DFT results

r²SCAN run on orthorhombic Y2Ag5Zn5 (Pmmm) finished: minimum Zn–Zn interatomic distance = 2.62 angstrom, d_NN(Ag–Zn) = 2.70 angstrom, d_NN(Y–Ag) = 3.02 angstrom
r2SCAN+rVV10 run on C14H9Cl2N3O3S (P-1) finished: d_NN(C–S) = 1.66 angstrom, d_NN(C–Cl) = 1.72 angstrom
r²SCAN run on ScAlCO (R-3m) finished: d_NN(Al–O) = 1.84 angstrom, d_NN(Al–C) = 2.02 angstrom, d_NN(Sc–O) = 2.13 angstrom, d_NN(Sc–C) = 2.39 angstrom
r²SCAN run on cubic Zr6GaSn (Pm-3) finished: minimum Zr–Zr interatomic distance = 2.74 angstrom, d_NN(Zr–Ga) = 3.10 angstrom, d_NN(Zr–Sn) = 3.12 angstrom
r2SCAN+U run on trigonal NaNiFeF6 (P-31c) finished: d_NN(Fe–F) = 1.95 angstrom, d_NN(Ni–F) = 2.01 angstrom, d_NN(Na–F) = 2.32 angstrom
r2SCAN+rVV10 run on tetragonal CdGa2Po4 (I-4) finished: d_NN(Ga–Po) = 2.73 angstrom, d_NN(Cd–Po) = 2.91 angstrom
r²SCAN run on monoclinic Li2CeHfSe4 (P2/m) finished: d_NN(Hf–Se) = 2.72 angstrom, d_NN(Li–Se) = 2.72 angstrom, d_NN(Ce–Se) = 2.94 angstrom
r2SCAN+rVV10 run on monoclinic Cs2RbBiCl6 (P21/c) finished: d_NN(Bi–Cl) = 2.71 angstrom, d_NN(Rb–Cl) = 3.13 angstrom, d_NN(Cs–Cl) = 3.44 angstrom
r²SCAN run on rhombohedral LaRh2Bi (R-3m) finished: d_NN(Rh–Bi) = 2.76 angstrom, d_NN(La–Rh) = 2.91 angstrom
r2SCAN+rVV10 run on monoclinic RhTiTe4 (C2/m) finished: d_NN(Rh–Te) = 2.67 angstrom, d_NN(Ti–Te) = 2.73 angstrom
r²SCAN run on tetragonal Cs2CaH2F2 (I4/mmm) finished: d_NN(Ca–F) = 2.27 angstrom, d_NN(Ca–H) = 2.30 angstrom, d_NN(Cs–H) = 3.16 angstrom
r2SCAN+rVV10 run on monoclinic KPuSnTe3 (P21/m) finished: d_NN(Sn–Te) = 2.85 angstrom, d_NN(Pu–Te) = 3.12 angstrom, d_NN(K–Te) = 3.48 angstrom
r²SCAN run on LiNpO2(PO4) (P-1) finished: d_NN(P–O) = 1.53 angstrom, d_NN(Np–O) = 1.77 angstrom, d_NN(Li–O) = 2.01 angstrom
r²SCAN run on SrAuZn2Si (Imm2) finished: d_NN(Zn–Si) = 2.47 angstrom, d_NN(Au–Si) = 2.52 angstrom, d_NN(Sr–Zn) = 3.29 angstrom
r²SCAN run on orthorhombic Zr3Cu4Si4 (Immm) finished: d_NN(Cu–Si) = 2.21 angstrom, d_NN(Zr–Si) = 2.87 angstrom
r2SCAN+rVV10 run on Rb2TlAgCl4 (Cmcm) finished: d_NN(Ag–Cl) = 2.59 angstrom, d_NN(Rb–Cl) = 3.10 angstrom, d_NN(Tl–Cl) = 3.25 angstrom